Computed values

Cs3SmTb2Te6 (C2/m) was studied in r2SCAN+rVV10 shifted to the HSE06 gap, where its static refractive index n(0) equals 2.48, its high-frequency dielectric constant equals 6.14, its index of refraction n for 589 nm light equals 2.78, its static electronic birefringence equals 0.119, its birefringence (λ = 589 nm) equals 0.227 and its direct absorption onset at α = 1 μm⁻¹ equals 2.73 eV.

Within r2SCAN+U shifted to the HSE06 gap, In2TiO3 (Pnma) is found to have a static refractive index n(0) of 2.71, a high-frequency dielectric constant of 7.36, an index of refraction n for 589 nm light of 3.34, a static electronic birefringence of 0.237, a birefringence (λ = 589 nm) of 0.481 and a direct absorption onset at α = 1 μm⁻¹ of 1.82 eV.